## Sb$_{8}$O$_{8}$BrCl$_{3}$F$_{4}$ in Pm
r2SCAN+rVV10 results
net magnetic moment: 0.00 μB per atom

## SrV2O6 in Pnma
r2SCAN shifted to the HSE06 gap results
onset of direct absorption at 1 per μm: 4.36 eV
computed onset above band gap: 0.03 eV
onset of direct absorption at 10 per μm: 4.60 eV
direct absorption at 589 nm: 0.00 per μm
efficiency of an ideal solar cell 0.5 μm thick by direct absorption: 0.0 %

## Ga$_{5}$Sb$_{4}$P in I-4, temperature: 900, bands: hse06, carriers: holes, doping: 19
r2SCAN's bands fitted to HSE06's (with spin-orbit coupling) results
band gap of the bands used, in HSE06 with spin-orbit coupling: 0.88 eV

## YO in P6$_{3}$/mmc
LAK results
remark: doubtful
mean Fermi velocity: 3.461 10⁵ m/s

## CaIn$_{2}$Ge$_{2}$ in P-3m1
r²SCAN results
mean interband ε2 from 800 to 2500 nm: 6.2

## InS in P6$_{3}$/mmc, calculated at 300 K
r2SCAN+rVV10 results
median speed (heat carriers along the worst direction): 0.95 km/s
median lifetime (heat carriers along the worst direction): 72 ps

## BeSe(110) [F-43m]/Bi$_{2}$Se$_{3}$(0001) [R-3m] heterojunction
r2SCAN+rVV10 with HSE06 band edges results
valence offset (film less substrate): -0.515 eV
conduction offset (film less substrate): 2.60 eV

## Y3Ag2Zn in P4/mmm
r²SCAN results
volume: 23.4 Å³ per atom

## RuSi(100) [P2$_{1}$3]/Si(111) [Fd-3m] heterojunction, fit 2
r2SCAN+rVV10 with HSE06 band edges results
valence offset (film less substrate): 0.515 eV
conduction offset (film less substrate): 0.0960 eV

## Sr$_{2}$Ag$_{3}$Ga in Pmm2
r²SCAN results
mean Bader charge (Sr): 1.39 e
mean Bader charge (Ag): -0.76 e
mean Bader charge (Ga): -0.51 e

## C$_{12}$H$_{8}$Br$_{2}$O in Ccc2
r2SCAN+SOC results
valence spin splitting: 0.00 meV
conduction spin splitting: 0.00 meV

## Sc6Rh5Pd in Immm
r²SCAN results
mean Bader basin volume (Sc): 10.2 Å³
mean Bader basin volume (Rh): 23.4 Å³
mean Bader basin volume (Pd): 22.8 Å³

## AlSb$_{0.033}$N$_{0.967}$ in P6$_{3}$mc, random alloy
HSE06 results
computed band gap with spin-orbit coupling: 3.44 eV

## CrAg$_{5}$ in Cmmm
AM05 results
density of states within about 0.2 eV of the Fermi level: 0.358 states/eV per atom
spin polarisation near the Fermi level: -10.80 %
largest spin moment on one atom: 3.800 μB

## Cu$_{5}$Al in Cmmm
r²SCAN results
remark: metallic, and in good metals electrons carry most of the heat
bulk over shear modulus: 2.90
longitudinal sound speed: 5.30 km/s
transverse sound speed: 2.57 km/s
mean sound speed: 2.89 km/s
Debye temperature: 377 K
minimum lattice thermal conductivity: 1.1 W/(m K)

## Zr$_{7}$C$_{2}$N$_{5}$ in P-1, V$_{Zr}$[0] center (next to 3 C and 3 N), 28-atom supercell
LDA results
density of states within about 0.4 eV of the Fermi level: 0.228 states/eV per atom